First-principles data

Formula	Space group	System	Functional	Remark	Result
W2NiB2	Immm	electrons in the conduction band	r²SCAN with spin–orbit coupling	The undoped crystal's own electrons and holes change the coefficient by 10 μV/K or more up to 10²¹ per cm³ at 300 K, up to 10²¹ at 600 K and up to 10²¹ at 900 K, and the second set's often at heavier doping and lower temperature too. Those values, of which some even have their sign reversed, hang on the overlap, and on giving electrons and holes the same relaxation time. r2SCAN can close a real gap. HSE06 gives these bands no gap	thermoelectric power at 600 K and a carrier density of 1e+18 cm⁻³ 14 μV K⁻¹; thermoelectric power at 600 K and a carrier density of 1e+19 cm⁻³ 14 μV K⁻¹; thermoelectric power at 600 K and a carrier density of 1e+20 cm⁻³ 12 μV K⁻¹; thermoelectric power at 600 K and a carrier density of 1e+21 cm⁻³ -3 μV K⁻¹
Mg2ZnS3	Cmc21	-	HSEsol	-	E_form -1.4 eV per atom
Li2WO4·H2O	Cc	-	HSE06	-	theoretical E_g 6.7 eV
silver hexafluorotitanate (Ag2TiF6)	P-31m	hole carriers	HSE06 with spin–orbit coupling	The holes are so heavy that they may hop rather than move in bands, which the calculation assumes	(S²σ/τ)_max at T = 300 K 17 ×10¹⁰ W/(m K² s); (S²σ/τ)_max at T = 600 K 15 ×10¹⁰ W/(m K² s); (S²σ/τ)_max at T = 900 K 12 ×10¹⁰ W/(m K² s)
Zr2TaPt	P4/mmm	-	r2SCAN	-	ε_2^inter(3 eV) 10; ε_2^inter(5 eV) 12
Ca2Pt4AgGa3	P-4m2	-	r2SCAN	-	resistivity × MFP, worst axis 18.1 ×10⁻¹⁶ Ω m²
bcc Ta(110)/monoclinic AlGa3N4(010) [wurtzite (11-20)]	-	-	r²SCAN+rVV10	-	shortest interatomic distance across the interface 2.06 angstrom; interfacial dipole energy 0.920 eV
Cs2ScI5	P4/mmm	uniaxial strain ε = +1.5% along [001]	MS-PBEl	doubtful	directionally averaged hole effective mass (harmonic mean) 1.241 m_e
BaRu2O6	P-31m	-	r2SCAN	-	specific heat c at T = 300 K 0.397 J/(g K)
cubic perovskite CsVF3	-	-	r²SCAN+U	-	electron density-of-states effective mass 5.1 m_e; effective density of states in the conduction band at 300 K 2.9e+20 cm⁻³; energy separation to the next conduction band of the same spin 0.00 eV; effective mass (holes) 21 m_e; m_h* (DOS) 45 m_e; N_v at 300 K 7.5e+21 cm⁻³
Ca3Bi2Te6	R-3m	-	r²SCAN+rVV10	-	E_form -1.2 eV per atom
AuO	P21/c	gap: own, wavelength: 193, period: 100, width: 30, height: 150	Meep, on r²SCAN	-	extinction ratio of the wire-grid polariser at a wavelength of 193 nm 31.6 dB; transmittance of the wire-grid polariser at a wavelength of 193 nm 27 %
Tl2MnBr5	Cm	-	r²SCAN+U+rVV10	-	hole effective mass at 6 degrees from the direction perpendicular to the ab plane 0.84 m_e; m_h* (∥ b) 1.6 m_e; hole band mass in a direction inclined at 6° to [100] 5.9 m_e
(01-12) Cu6Zn3As4S12 surface	R3	terminated by CuS over CuS and Zn, from the bulk band edges	r2SCAN	-	E_vac − E_VBM 5.2 eV
silicon monophosphide (SiP)	R-3m	-	r²SCAN+rVV10 shifted to the HSE06 gap	-	theoretical absorption onset relative to the band gap 1.62 eV; photon energy hν at the 10 per micron onset of direct absorption 2.91 eV; coefficient of direct absorption for 589 nm light 0.00 per μm; ideal PCE at 0.5 μm absorber thickness (direct transitions only) 2.6 %
Na2LiVS4	Pmn21	-	r2SCAN	-	theoretical smallest direct gap 1.48 eV
CaCuN	P42/mmc	lanthanum dopant on a calcium site, at the chemical potential limit most favorable to the defect	r²SCAN with HSE06 band edges	further charges may be stable	formation energy E_f of the defect with charge +1 for a Fermi level at the top of the valence band -0.49 eV; formation energy E_f of the defect with charge 0 for a Fermi level at the top of the valence band 0.88 eV
ScHf5Zr2	Fmm2	-	r2SCAN	-	average interband ε₂ between 800 and 2500 nm 37
Ag2TcBr6	R-3	-	r²SCAN+rVV10	-	energy above the ground-state hull 0.0 meV atom⁻¹; E_coh 2.95 eV per atom; mass per unit volume 5.49 g/cm³
Hf3S5Se	R3	-	optB88-vdW	-	cell volume per atom 23 Å3/atom
PaSc2Fe	Pnma	-	r2SCAN	-	width of the spectral range with hyperbolic behavior 0.00 eV; CIELAB chroma 3; lightness L* 77.3; a* 1; b* component in CIE L*a*b* color space 3; minimum plasma frequency over polarization directions 1.54 eV
IrTe2 contact to 1L-MoTe2	-	-	r²SCAN+rVV10	-	vertical separation d_z at the interface 3.50 angstrom; contact work function 5.13 eV
TaTiIr2Rh2Zn2	P-4m2	(1,1) superlattice	r2SCAN	-	cell volume per atom 14 Å3/atom
Cs2TiSe3	Cmcm	-2% (010) biaxial strain	PET-MAD-S 1.6 (machine-learned potential)	without LO-TO splitting	highest phonon wavenumber at q = 0 (without LO–TO splitting) 347 cm⁻¹
amorphous aluminum-nitrogen (50 at.% Al and 50 at.% N)	-	aluminum interstitial, averaged over sites	r2SCAN	the same calculation in HSE06 failed its lab check in oxides; a learned potential made the glass	transition level ε(3+/2+) measured from the VBM 1.51 eV; transition level ε(2+/1+) measured from the VBM 1.48 eV; transition level ε(3+/1+) measured from the VBM 1.50 eV
TaNi	Pm-3m	-	PBEsol	-	density of electronic states g(E) within roughly 0.2 eV on either side of the Fermi level 1.315 states/eV per atom; mean Fermi speed 3.476 10⁵ m/s
I-42d CuInSe2(110) on Aea2 Si2CN4(100)	-	-	r²SCAN+rVV10 with HSE06 band edges	-	valence band lineup (CuInSe2 measured from Si2CN4) 1.42 eV; conduction band lineup (CuInSe2 measured from Si2CN4) -3.61 eV
lead monotelluride (PbTe)	Cm	-	r²SCAN+rVV10	-	6s orbital population per Pb atom (occupied states) 1.9; normalized first moment of the occupied Pb 6s projected density of states about the VBM -7.62 eV; 6p orbital population per Pb atom (occupied states) 1.8; 5s orbital population per Te atom (occupied states) 1.8; normalized first moment of the occupied Te 5s projected density of states about the VBM -10.53 eV; 5p orbital population per Te atom (occupied states) 4.4
Lu4MnS7	Cm	(101) surface	RPBE	-	ΔE_C (RPBE) 4.07 eV
SrCaMgZn	P4mm	-	r2SCAN	-	ε_2^inter(0.5 eV) 90; ε_2^inter(0.75 eV) 28; ε_2^inter(1 eV) 12; ε_2^inter(1.25 eV) 9.5; ε_2^inter(1.5 eV) 11; ε_2^inter(2 eV) 9.9
Ba3Fe2WO9	P63mc	T/K = 300	r²SCAN+U	-	phonon frequency at which cumulative κ_lat reaches 50% of the total 52 cm⁻¹; phonon frequency at which cumulative κ_lat reaches 90% of the total 177 cm⁻¹
thallium cyanamide (Tl2CN2)	P-1	-	HSE06	-	theoretical E_g 2.1 eV